Calculated properties

barium-I by r2SCAN0 → cell volume 135.7 Å³, number of atoms in the cell 2
M'-yttrium tantalate (space group No. 13) by PBEsol → unit cell volume (12 atoms) 145.3 Å³
AlBO4Zn (space group No. 62) by PBEsol → volume of the unit cell 246.1 Å³, number of formula units Z 4
Cu6NbTe8V (space group No. 115) by PBEsol → volume of the conventional unit cell (Z = 1) 396.3 Å³, volume per atom 24.77 Å³
Mn2O6TiZr (space group No. 146) by PBEsol → unit cell volume (hexagonal axes) 333.1 Å³, number of formula units Z 3
CrMn2Se6Tl3 (space group No. 12) by r2SCAN → cell volume (24 atoms) 570.2 Å³
Li2Pd (space group Fm-3m) by optB86b-vdW → volume of the unit cell 211.3 Å³, number of formula units Z 4, volume per atom 17.61 Å³
GePb4S5 (space group No. 79) by r2SCAN+rVV10 → volume of the conventional unit cell 505.0 Å³, number of formula units Z 2, volume per atom 25.25 Å³
BrC4Hf2ISc4 (space group No. 51) by r2SCAN → cell volume V (24 atoms) 382.3 Å³
Hf3NbO8 (space group No. 38) by MACE-MPA-0 (machine-learned potential) → volume of the conventional unit cell (Z = 2) 268.1 Å³, volume per atom 11.17 Å³
magnesium oxide (MgO) (space group No. 136) by rigid-ion Morse (force field) → cell volume V (Z = 4) 100.9 Å³
ordered Ga0.5Al0.5P (space group No. 33) by r2SCAN → volume of the unit cell (16 atoms) 326.9 Å³
HfO4W (space group No. 65) by PBEsol → cell volume V (Z = 2) 141.9 Å³
Al3CoRu2 (space group No. 123) by WC → unit cell volume (6 atoms) 76.34 Å³
Al5MoSc2 (space group No. 107) by r2SCAN+rVV10 → cell volume 270.9 Å³, number of formula units Z 2, volume per atom 16.93 Å³
GaLiO6Si2 (space group No. 9) by r2SCAN → unit cell volume 726.8 Å³, number of atoms in the cell 40, volume per atom 18.17 Å³
BC2Pt2 (space group No. 139) by RPBE → volume of the unit cell (10 atoms) 108.5 Å³
AgAlMnTe3 (space group No. 8) by PBEsol (remark: not the ground state) → volume of the unit cell 358.8 Å³, number of atoms in the cell 12, volume per atom 29.90 Å³
HHfN (space group No. 216) by MN15 → unit cell volume 118.1 Å³, number of formula units Z 4
H6Rb3Rh (space group No. 225) by PBEsol → conventional cell volume (Z = 4) 639.9 Å³
Ba3O7Zr2 (space group No. 139) by optB88-vdW → unit cell volume 388.0 Å³, number of atoms in the cell 24
PtSi2 (space group No. 58) by r2SCAN → conventional cell volume 95.93 Å³, number of atoms in the cell 6
Ag2La2O5 (space group No. 12) by SevenNet-l3i5 (machine-learned potential) → cell volume V (Z = 2) 282.8 Å³, volume per atom 15.71 Å³
CaMnSi (space group No. 129) by r2SCAN → volume of the conventional unit cell 124.4 Å³, number of formula units Z 2, volume per atom 20.73 Å³
AuPtRa2 (space group No. 38) by r2SCAN → unit cell volume 270.2 Å³, number of formula units Z 2, volume per atom 33.78 Å³
HfO4Sn (space group No. 31) by LDA → unit cell volume (Z = 2) 145.6 Å³
KYIn2I5Cl (space group P1) by r2SCAN → volume of the unit cell (Z = 1) 444.9 Å³
MnP-type nickel monosilicide by PBEsol → unit cell volume 94.45 Å³, number of formula units Z 4
MgAgAs-type LuPtSb by r2SCAN → unit-cell volume (12 atoms) 273.8 Å³
hexagonal close-packed osmium by PBEsol → conventional cell volume 27.82 Å³, number of atoms in the cell 2, volume per atom 13.91 Å³
Ga4Ti3 (space group No. 71) by r2SCAN → cell volume V 220.3 Å³, number of formula units Z 2
Co6RuW (space group No. 187) by PBEsol → volume of the unit cell (Z = 1) 88.00 Å³